First-principles data

ordered Ge0.75Si0.25 (space group P-4m2)
functional: SevenNet-l3i5 (machine-learned potential)
unit cell volume (4 atoms): 91.26 Å³